Compound; Space group; Theory; Magnetic anisotropy field HK [T]; κ (magnetic hardness); Theoretical limit of the magnetic energy product (BH)_max [kJ/m³]; Spin magnetisation [T]
Fe2CoCuN; P4/mmm; r²SCAN with spin–orbit coupling; 2.7; 0.94; 453; 1.51